Simulation summary

| Compound | Symmetry | System | Method | N adsorption energy (r2SCAN) [eV] | O adsorption energy (r2SCAN) [eV] | E_ads(N) − E_ads(O) (r2SCAN) [eV] |
|---|---|---|---|---|---|---|
| IrZn(0001) surface | P-6m2, #187 | slab: large | r²SCAN | -0.98 | -0.08 | -0.90 |